tetragonal rutile SnO$_{2}$ by GGA-PBE => cell volume (Z = 2) 75.71 Å³
MoSSe in P63mc by PBE+D3(BJ) => cell volume (Z = 2) 110.3 Å³, volume per atom 18.38 Å³
RbMgScF6 in Imma by r²SCAN => cell volume 581.8 Å³, number of formula units Z 4
orthogersdorffite (NiAsS) by r²SCAN => cell volume (12 atoms) 184.8 Å³
h-BN by DFT-LDA => cell volume 35.14 Å³, number of atoms in the cell 4
tetragonal Zn$_{3}$Dy$_{5}$ in P4/mmm by r²SCAN => cell volume 198.6 Å³, number of atoms in the cell 8
monoclinic Al$_{2}$In$_{3}$PSb$_{4}$ in Cm by GGA-PBEsol => cell volume 602.3 Å³, number of formula units Z 2
rhombohedral AlGa$_{2}$Li$_{4}$ in R-3m by r²SCAN => cell volume (hexagonal axes) 319.8 Å³, number of atoms in the cell 21
monoclinic ZrS$_{3}$ in P2$_{1}$/m by r2SCAN+D4 => cell volume (Z = 2) 168.9 Å³
Sc3Au3Zn2Sn in Amm2 by HSE => cell volume (Z = 2) 342.1 Å³, volume per atom 19.00 Å³
monoclinic Al$_{4}$In$_{4}$NP$_{7}$ in Cm by SevenNet-0 (machine-learned potential) => cell volume (32 atoms) 705.4 Å³, volume per atom 22.04 Å³
rhombohedral SnGe$_{4}$O$_{25}$As$_{6}$ in R-3 by r2SCAN+rVV10 => cell volume (hexagonal axes, Z = 3) 1566 Å³
BiSbTe2I2 in Pm by r2SCAN+D4 => cell volume 227.5 Å³, number of atoms in the cell 6, volume per atom 37.92 Å³
orthorhombic Sn$_{2}$Pb$_{2}$S$_{3}$Te in Pmm2 by PET-OMat-S (machine-learned potential) => cell volume (8 atoms) 228.0 Å³, volume per atom 28.50 Å³
Li2HgSiSe4 in I-42m by r2SCAN+rVV10 => cell volume 377.0 Å³, number of formula units Z 2, volume per atom 23.56 Å³
hexagonal GaCu$_{3}$Au$_{3}$ in P6$_{3}$/m by r²SCAN => cell volume (14 atoms) 206.3 Å³
tetragonal BaCd$_{2}$P$_{2}$ in I4/mmm by GGA-PBEsol => cell volume (Z = 2) 237.6 Å³
TaGeP in P4/nmm by PET-MAD-S 1.6 (machine-learned potential) => cell volume 95.47 Å³, number of formula units Z 2, volume per atom 15.91 Å³
hexagonal AlTaZr in P6$_{3}$/mmc by EAM (force field) => cell volume (6 atoms) 120.8 Å³
Pt6Al in R-3 by r²SCAN => cell volume (hexagonal axes) 320.2 Å³, number of formula units Z 3
CrAs2 in Pnnm by PET-OMat-S (machine-learned potential) (remark: not the ground state) => cell volume (6 atoms) 104.8 Å³, volume per atom 17.47 Å³
monoclinic MgSiPAs in Cc by r2SCAN+D4 => cell volume 349.6 Å³, number of atoms in the cell 16, volume per atom 21.85 Å³
hexagonal SnRbSb in P6$_{3}$mc by r2SCAN+rVV10 => cell volume (6 atoms) 229.0 Å³
tetragonal Zn$_{4}$S$_{2}$SeTe in I-42m by r2SCAN+rVV10 => cell volume 354.2 Å³, number of formula units Z 2
8H-ZnS by MACE-MPA-0 (machine-learned potential) => cell volume 323.5 Å³, number of atoms in the cell 16, volume per atom 20.22 Å³
tetragonal In$_{4}$AgNi in P4/mmm by r²SCAN => cell volume 129.7 Å³, number of atoms in the cell 6
Zn4S3Se in P3m1 by PET-MAD-S 1.6 (machine-learned potential) => cell volume 162.9 Å³, number of atoms in the cell 8, volume per atom 20.36 Å³
AuPd2 in P-3m1 by EAM (force field) => cell volume (Z = 1) 46.45 Å³, volume per atom 15.48 Å³
VNi4Si5 in P3m1 by r²SCAN => cell volume (Z = 1) 130.0 Å³
tetragonal Zr$_{2}$CN in P4/mmm by SevenNet-l3i5 (machine-learned potential) => cell volume 51.11 Å³, number of formula units Z 1
tetragonal TlLi$_{2}$SbO$_{4}$ in I-42m by GAM => cell volume (Z = 2) 246.5 Å³
orthorhombic AlIr$_{2}$Ti$_{2}$B$_{2}$ in Cmmm by GGA-PBE => cell volume (14 atoms) 166.6 Å³, volume per atom 11.90 Å³